First-principles data

crystal & theory & remark & valence band offset E$_v$(PtS$_2$) − E$_v$(PtTeS) [eV] \\
\hline
PtTeS on PtS2 & r2SCAN+rVV10 with HSE06 band edges & this method failed a lab check: barrier for holes & -0.471 \\